* Hf4SnS6Se4 [P3m1], at 0.5 GPa: r²SCAN+rVV10 lattice constant a 3.676 Å, unit-cell parameter c 29.79 Å, calculated density 6.386 g/cm^3, mean nearest-neighbour (NN) spacing 2.577 Å
* WZr2Si2 [P4/mbm]: r2SCAN bare plasma frequency ωpl 2.48 eV, r.m.s. Fermi speed 3.84 ×10⁵ m/s, product of resistivity and mean free path 32.9 ×10⁻¹⁶ Ω m², lowest plasma frequency ωp 2.39 eV, max. plasma freq. 2.52 eV, ρ0λ along the best axis 31.7 ×10⁻¹⁶ Ω m²
* PtCoGe [P21/m]: r2SCAN Co 3d PDOS per atom integrated over occupied states 7.8, occupied Co 3d band center relative to the Fermi level -2.29 eV, Pt 5d PDOS per atom integrated over occupied states 9.0, occupied Pt 5d band center relative to the Fermi level -3.83 eV, Ge 4s PDOS per atom integrated over occupied states 1.5, occupied Ge 4s band center relative to the Fermi level -9.69 eV
* C2/c LuNbO4(010) on I-42d CaGeN2(110): r²SCAN+rVV10 with HSE06 band edges band offset VBM(LuNbO4) − VBM(CaGeN2) -2.64 eV, band offset CBM(LuNbO4) − CBM(CaGeN2) -1.45 eV
* Nb3TiO6 [R-3], C_O, 18f site at (0.03, 0.21, 0.67), most favorable growth conditions for the defect: r²SCAN with HSE06 band edges energy of formation for net charge -2 with the electron chemical potential at the VBM 3.98 eV
* Mn3MgCuO8 [C2/m]: r²SCAN+U enthalpy of formation -1.84 eV per atom
* Ir2ZnIn2 [C2/c]: r2SCAN modulus of the indium nuclear quadrupole coupling e²Qq/h 276 MHz, highest pure quadrupole resonance frequency of indium 45.0 MHz
* TiTa3Ru4 [Pmmm]: r2SCAN magnetic polarization J 0.11 T, spin polarization P at the Fermi energy 38 %
* VZn2N3 [Cmc21]: r2SCAN maximum phonon wavenumber 872 cm^-1, maximum ωLO(Γ) 872 cm^-1, mean vibrational frequency 386 cm^-1, Debye temperature θD from the average phonon frequency 740 K, width of the largest phonon bandgap 59 cm^-1, zero-point energy correction 71.8 meV/atom
* TaCoZn [Cmcm]: r2SCAN smallest zinc–zinc separation d_min 2.45 Å, minimum Co–Zn interatomic distance 2.52 Å, minimum Ta–Co interatomic distance 2.54 Å
* stannite ZnCu2SiTe4 [I-42m], S_Te, 1 of 16 replaced: HSE06 ΔE_sub -0.39 eV
* CaMgTe2 [I-42d]: HSE06 net magnetic moment μ 0.00 μB per atom